First-principles data

Q: What does DFT-r2SCAN give for Ba2MgPd4Sb3 (P-4m2)?
A: The N(E_F) is 0.48 per eV per atom.

Task: estimate the r²SCAN+rVV10 result for Tl3Ba2NpS6 (C2/m).
Answer: V_zz at the Ba nucleus 7.21 ×10²¹ V/m², electric field gradient asymmetry η at the barium nucleus 0.34, abs(C_Q) for Ba 41.2 MHz and highest NQR transition frequency for Ba 21.0 MHz

Task: estimate the r²SCAN+rVV10 result for Mg4Se3S (Pmn21) (300 K).
Answer: median MFP of heat-carrying phonons 120 nm, median group velocity of heat-carrying phonons 2.2 km s⁻¹ and median relaxation time of heat-carrying phonons 54 ps

Q: What does DFT-r2SCAN give for Y3RhAl3Ge2 (P-62m)?
A: The heat of formation is -0.96 eV/atom.

Task: estimate the r²SCAN+SOC result for the (100) surface of Pd3S (Cmcm) (3.7 Å film) (remark: doubtful: it includes the strain energy of another functional's geometry).
Answer: surface formation energy 1.46 J/m²

Q: What does r²SCAN+rVV10 give for C24H23BrO3 (P1)?
A: The bulk modulus B_0 is 12 GPa.

Q: What does r²SCAN+rVV10 give for La2BiSb4 (P-4m2)?
A: The partial DOS of La 5d states at E_F per eV and La atom is 0.45, the partial DOS of La 4f states at E_F per eV and La atom is 0.069, the partial DOS of Bi 6s states at E_F per eV and Bi atom is 0.016, the partial DOS of Bi 6p states at E_F per eV and Bi atom is 0.58, the partial DOS of Sb 5s states at E_F per eV and Sb atom is 0.020 and the partial DOS of Sb 5p states at E_F per eV and Sb atom is 0.22.

Task: estimate the r²SCAN+rVV10 result for TaTe4I (P-1).
Answer: Pugh's ductility index (B/G) 2.04, longitudinal sound velocity 2.25 km s⁻¹, v_t 1.23 km s⁻¹, Debye-averaged speed of sound 1.37 km s⁻¹, Debye temperature T_D 127 K and minimum lattice thermal conductivity 0.26 W/(m·K)